crystal; space group; system; lab value; functional; result
triclinic Mg2MnAsO6; #1; at 600 K; -; r2SCAN+U; "phononic part of the thermal conductivity for heat flow along the crystallographic a axis 6.5 W/mK; LTC along the b-axis 5.9 W/mK; phonon thermal conductivity parallel to c 6.6 W/mK"
orthorhombic Ca3AsN; -; at 600 K; -; DFT-r2SCAN; "κ_ph 1.4 W/mK; lattice thermal conductivity κ_l in the absence of isotopic disorder 1.4 W/mK; lattice thermal conductivity at a grain size of 100 nm 1.3 W/mK; phonon thermal diffusivity D_ph 0.72 mm²/s; isochoric volumetric heat capacity 1.89 MJ/(m³ K); heat-capacity-weighted mean anharmonic linewidth relative to frequency (%) 6.6"
tetragonal Fe2TeO6; #136; at 600 K; -; r2SCAN+U; "phononic part of the thermal conductivity for heat flow along the crystallographic a axis 8.2 W/mK; LTC along the b-axis 8.2 W/mK; phonon thermal conductivity parallel to c 9.1 W/mK"
Dy3NiGaSe7; P63; at 300 K; -; DFT-r2SCAN; "κ_ph 1.0 W/mK; lattice thermal conductivity κ_l in the absence of isotopic disorder 1.0 W/mK; lattice thermal conductivity at a grain size of 100 nm 0.77 W/mK; phonon thermal diffusivity D_ph 0.58 mm²/s; isochoric volumetric heat capacity 1.72 MJ/(m³ K); heat-capacity-weighted mean anharmonic linewidth relative to frequency (%) 2.2"
monoclinic BaCo2Si2O7; #15; at 300 K; -; r2SCAN+U; "phononic part of the thermal conductivity for heat flow along the crystallographic a axis 1.3 W/mK; LTC along the b-axis 1.8 W/mK; phonon thermal conductivity parallel to c 2.0 W/mK"
Y2O2(CO3); Cmcm; at 300 K; -; DFT-r2SCAN; "phononic part of the thermal conductivity for heat flow along the crystallographic a axis 3.9 W/mK; LTC along the b-axis 3.4 W/mK; phonon thermal conductivity parallel to c 4.3 W/mK"
ZnInON; Pca21; at 600 K; -; DFT-r2SCAN; "phononic part of the thermal conductivity for heat flow along the crystallographic a axis 11 W/mK; LTC along the b-axis 9.8 W/mK; phonon thermal conductivity parallel to c 12 W/mK"
weberite-type Na2Te2O7; -; at 300 K; -; DFT-r2SCAN; "phononic part of the thermal conductivity for heat flow along the crystallographic a axis 2.7 W/mK; LTC along the b-axis 3.3 W/mK; phonon thermal conductivity parallel to c 2.5 W/mK"
monoclinic CrBr2; #12; at 300 K; -; r2SCAN+U+rVV10; "κ_ph 3.8 W/mK; lattice thermal conductivity κ_l in the absence of isotopic disorder 3.8 W/mK; lattice thermal conductivity at a grain size of 100 nm 2.9 W/mK; phonon thermal diffusivity D_ph 2.6 mm²/s; isochoric volumetric heat capacity 1.49 MJ/(m³ K); heat-capacity-weighted mean anharmonic linewidth relative to frequency (%) 3.8"
hexagonal K2UF6; #189; at 300 K; -; r2SCAN+U; "phononic part of the thermal conductivity for heat flow along the crystallographic a axis 1.4 W/mK; LTC along the b-axis 1.4 W/mK; phonon thermal conductivity parallel to c 3.5 W/mK"
monoclinic BaMg2Si2O7; #15; at 300 K; -; DFT-r2SCAN; "κ_ph 1.7 W/mK; lattice thermal conductivity κ_l in the absence of isotopic disorder 1.7 W/mK; lattice thermal conductivity at a grain size of 100 nm 1.5 W/mK; phonon thermal diffusivity D_ph 0.81 mm²/s; isochoric volumetric heat capacity 2.15 MJ/(m³ K)"
langasite-type Sr3Fe3NbSi2O14; -; at 300 K; -; r2SCAN+U; "phononic part of the thermal conductivity for heat flow along the crystallographic a axis 1.1 W/mK; LTC along the b-axis 1.1 W/mK; phonon thermal conductivity parallel to c 1.7 W/mK"
La3YV4O16; C222; at 300 K; -; DFT-r2SCAN; "κ_ph 5.3 W/mK; lattice thermal conductivity κ_l in the absence of isotopic disorder 5.3 W/mK; lattice thermal conductivity at a grain size of 100 nm 3.9 W/mK; phonon thermal diffusivity D_ph 2.5 mm²/s; isochoric volumetric heat capacity 2.12 MJ/(m³ K); heat-capacity-weighted mean anharmonic linewidth relative to frequency (%) 2.4"
hexagonal Er3NiGaS7; #173; at 300 K; -; DFT-r2SCAN; "phononic part of the thermal conductivity for heat flow along the crystallographic a axis 1.3 W/mK; LTC along the b-axis 1.3 W/mK; phonon thermal conductivity parallel to c 2.4 W/mK"
YMnS3; Pnma; at 600 K; -; DFT-r2SCAN; "phononic part of the thermal conductivity for heat flow along the crystallographic a axis 0.94 W/mK; LTC along the b-axis 1.1 W/mK; phonon thermal conductivity parallel to c 0.98 W/mK"
tetragonal ErVO4; #88; at 600 K; -; DFT-r2SCAN; "κ_ph 3.5 W/mK; lattice thermal conductivity κ_l in the absence of isotopic disorder 3.5 W/mK; lattice thermal conductivity at a grain size of 100 nm 2.9 W/mK; phonon thermal diffusivity D_ph 1.1 mm²/s; isochoric volumetric heat capacity 3.29 MJ/(m³ K); heat-capacity-weighted mean anharmonic linewidth relative to frequency (%) 3.7"
cubic Rb2NiCl6; #225; at 300 K; -; r2SCAN+U+rVV10; "κ_ph 1.2 W/mK; lattice thermal conductivity κ_l in the absence of isotopic disorder 1.2 W/mK; lattice thermal conductivity at a grain size of 100 nm 1.0 W/mK; phonon thermal diffusivity D_ph 0.76 mm²/s; isochoric volumetric heat capacity 1.55 MJ/(m³ K); heat-capacity-weighted mean anharmonic linewidth relative to frequency (%) 4.1"
hexagonal NaBe4SbO7; #186; at 600 K; -; DFT-r2SCAN; "phononic part of the thermal conductivity for heat flow along the crystallographic a axis 7.0 W/mK; LTC along the b-axis 7.0 W/mK; phonon thermal conductivity parallel to c 6.2 W/mK"
double perovskite Sr2YbSbO6; -; at 300 K; -; DFT-r2SCAN; "κ_ph 3.6 W/mK; lattice thermal conductivity κ_l in the absence of isotopic disorder 3.6 W/mK; lattice thermal conductivity at a grain size of 100 nm 2.6 W/mK; phonon thermal diffusivity D_ph 1.5 mm²/s; isochoric volumetric heat capacity 2.44 MJ/(m³ K); heat-capacity-weighted mean anharmonic linewidth relative to frequency (%) 2.5"
orthorhombic MgNiPt2O6; #65; at 300 K; -; r2SCAN+U; "phononic part of the thermal conductivity for heat flow along the crystallographic a axis 29 W/mK; LTC along the b-axis 22 W/mK; phonon thermal conductivity parallel to c 42 W/mK"
rhombohedral Zn3BeS4; #160; at 600 K; -; DFT-r2SCAN; "κ_ph 7.9 W/mK; lattice thermal conductivity κ_l in the absence of isotopic disorder 8.1 W/mK; lattice thermal conductivity at a grain size of 100 nm 4.8 W/mK; phonon thermal diffusivity D_ph 3.6 mm²/s; isochoric volumetric heat capacity 2.18 MJ/(m³ K); heat-capacity-weighted mean anharmonic linewidth relative to frequency (%) 2.8"
tetragonal Sr4BiAsO; #107; at 600 K; -; r2SCAN+rVV10; "κ_ph 0.97 W/mK; lattice thermal conductivity κ_l in the absence of isotopic disorder 0.97 W/mK; lattice thermal conductivity at a grain size of 100 nm 0.81 W/mK; phonon thermal diffusivity D_ph 0.70 mm²/s; isochoric volumetric heat capacity 1.39 MJ/(m³ K); heat-capacity-weighted mean anharmonic linewidth relative to frequency (%) 7.3"
monoclinic LaYO2(O2); #8; at 300 K; -; DFT-r2SCAN; "κ_ph 8.5 W/mK; lattice thermal conductivity κ_l in the absence of isotopic disorder 8.5 W/mK; lattice thermal conductivity at a grain size of 100 nm 5.5 W/mK; phonon thermal diffusivity D_ph 3.5 mm²/s; isochoric volumetric heat capacity 2.39 MJ/(m³ K); heat-capacity-weighted mean anharmonic linewidth relative to frequency (%) 1.9"
orthorhombic CaCTeO5; #61; at 600 K; -; DFT-r2SCAN; "κ_ph 1.1 W/mK; lattice thermal conductivity κ_l in the absence of isotopic disorder 1.1 W/mK; lattice thermal conductivity at a grain size of 100 nm 1.1 W/mK; phonon thermal diffusivity D_ph 0.40 mm²/s; isochoric volumetric heat capacity 2.80 MJ/(m³ K); heat-capacity-weighted mean anharmonic linewidth relative to frequency (%) 6.4"
hexagonal-diamond Ge; -; at 300 K; "Ge (Fd-3m): thermal conductivity = 60 W/(m K) (bulk); Ge (phase not stated): thermal conductivity = 58 W/(m K) (crystalline, natural isotopic composition)"; DFT-r2SCAN; "phononic part of the thermal conductivity for heat flow along the crystallographic a axis 52 W/mK; LTC along the b-axis 52 W/mK; phonon thermal conductivity parallel to c 45 W/mK"
orthorhombic FeAsP; #31; at 600 K; -; DFT-r2SCAN; "κ_ph 17 W/mK; lattice thermal conductivity κ_l in the absence of isotopic disorder 17 W/mK; lattice thermal conductivity at a grain size of 100 nm 12 W/mK; phonon thermal diffusivity D_ph 5.9 mm²/s; isochoric volumetric heat capacity 2.89 MJ/(m³ K); heat-capacity-weighted mean anharmonic linewidth relative to frequency (%) 0.63"
monoclinic ordered Y2Te0.5Se2.5; #12; at 300 K; -; r2SCAN+rVV10; "phononic part of the thermal conductivity for heat flow along the crystallographic a axis 2.6 W/mK; LTC along the b-axis 5.0 W/mK; phonon thermal conductivity parallel to c 1.9 W/mK"
rhombohedral GaSiTe; #166; at 300 K; -; r2SCAN+rVV10; "κ_ph 23 W/mK; lattice thermal conductivity κ_l in the absence of isotopic disorder 27 W/mK; lattice thermal conductivity at a grain size of 100 nm 10 W/mK; phonon thermal diffusivity D_ph 16 mm²/s; isochoric volumetric heat capacity 1.41 MJ/(m³ K); heat-capacity-weighted mean anharmonic linewidth relative to frequency (%) 0.45"
MgHgSi2P4; I-4; at 600 K; -; DFT-r2SCAN; "κ_ph 3.1 W/mK; lattice thermal conductivity κ_l in the absence of isotopic disorder 3.1 W/mK; lattice thermal conductivity at a grain size of 100 nm 1.9 W/mK; phonon thermal diffusivity D_ph 1.6 mm²/s; isochoric volumetric heat capacity 1.89 MJ/(m³ K); heat-capacity-weighted mean anharmonic linewidth relative to frequency (%) 2.7"
tetragonal LiUN2; #141; at 600 K; -; DFT-r2SCAN; "κ_ph 5.0 W/mK; lattice thermal conductivity κ_l in the absence of isotopic disorder 5.0 W/mK; lattice thermal conductivity at a grain size of 100 nm 3.3 W/mK; phonon thermal diffusivity D_ph 1.7 mm²/s; isochoric volumetric heat capacity 2.93 MJ/(m³ K); heat-capacity-weighted mean anharmonic linewidth relative to frequency (%) 6.4"
cubic AgIn5S8; #216; at 600 K; -; DFT-r2SCAN; "κ_ph 1.2 W/mK; lattice thermal conductivity κ_l in the absence of isotopic disorder 1.2 W/mK; lattice thermal conductivity at a grain size of 100 nm 0.88 W/mK; phonon thermal diffusivity D_ph 0.68 mm²/s; isochoric volumetric heat capacity 1.76 MJ/(m³ K); heat-capacity-weighted mean anharmonic linewidth relative to frequency (%) 6.8"
orthorhombic Na2Si2S5; #63; at 300 K; -; DFT-r2SCAN; "κ_ph 0.59 W/mK; lattice thermal conductivity κ_l in the absence of isotopic disorder 0.59 W/mK; lattice thermal conductivity at a grain size of 100 nm 0.53 W/mK; phonon thermal diffusivity D_ph 0.39 mm²/s; isochoric volumetric heat capacity 1.52 MJ/(m³ K); heat-capacity-weighted mean anharmonic linewidth relative to frequency (%) 7.7"